RbInTe2 [#140] was studied in r²SCAN, where its theoretical least direct gap equals 1.73 eV and its theoretical band gap with spin-orbit coupling equals 1.25 eV.

Within r2SCAN+rVV10 with HSE06 band edges, a cubic KCl(110)/tetragonal CuGaS2(110) junction is found to have a valence offset (film less substrate) of -3.20 eV and a conduction offset (film less substrate) of 1.21 eV.

Within r2SCAN+rVV10, CsRb2AlSb2 [#72] is found to have an electron density of states mass of 0.21 m_e, an effective density of conduction states at 300 K of 2.4e+18 per cm³, a distance to the next conduction band of 0.84 eV, a hole mass of 0.86 m_e, a hole density of states mass of 1.3 m_e and an effective density of valence states at 300 K of 3.6e+19 per cm³.

Within r2SCAN+rVV10 and r2SCAN, CdZn4Te4Se [#44] (remark: signs depend on the cell's orientation) is found to have a piezoelectric strain coefficient (d15) of -0.1 pC/N, a piezoelectric strain coefficient (d24) of 0.4 pC/N, a piezoelectric strain coefficient (d31) of 0.0 pC/N, a piezoelectric strain coefficient (d32) of 0.0 pC/N and a piezoelectric strain coefficient (d33) of 0.1 pC/N.

Fr2AgBiBr2Cl4 [#139] was studied in PBE0-1/3 (remark: doubtful: it includes the strain energy of another functional's geometry), where its energy of mixing from Fr2AgBiCl6 and Fr2AgBiBr6 in the Fm-3m structure equals 3.935 meV/atom.

RuO2(110) (rutile structure) covered by Al(001) was studied in r2SCAN+rVV10 (remark: this method failed its lab check), where its work of separation equals 3.48 J/m², its work of adhesion (at most twice the metal's surface energy) equals 2.39 J/m² and its contact angle equals 0 degrees.

Within r²SCAN, Hf3NbRh2 [#123] is found to have a width of hyperbolic range of 0.00 eV and a mean interband ε2 from 800 to 2500 nm of 47.

Li2Ba2PAs [#187] was studied in PBEsol+D3(BJ), where its mean electron effective mass equals 0.34 m_e.

RaMgBiH [#156] was studied in WC, where its theoretical band gap equals 1.40 eV.

Migration of the Si_Zn–V_Zn pair in wurtzite zinc(II) oxide (neutral) was studied in r²SCAN (remark: this method missed its lab check), where its migration barrier (within the (0 0 1) plane) equals 2.50 eV.

Within r2SCAN+U shifted to the HSE06 gap, ZnNiF5 [#14] is found to have a refractive index at long wavelengths of 1.74, an electronic permittivity of 3.02, a refractive index at 589 nm of 1.81, a birefringence at long wavelengths of 0.243, a birefringence at 589 nm of 0.304 and a Abbe number of 13.

In experiments on the interface of Si with Ge, the conduction band offset is 0.05 eV (in size, (001) face, Ge deposited by CVD on (001) Si, probably not pseudomorphic, reverse-bias capacitance) and the valence band offset is 0.2 eV (Ge's edge is the higher, (111) face, probably less accurate; Ge vacuum-deposited on cleaved Si(111) 2x1, UPS). the Si/Ge heterojunction on Si0.5Ge0.5(001) was studied in HSE06 with spin–orbit coupling, where its electron barrier from the first layer into the second equals 0.674 eV, its hole barrier from the first layer into the second equals -0.785 eV, its theoretical first layer's gap equals 0.793 eV and its theoretical second layer's gap equals 0.681 eV.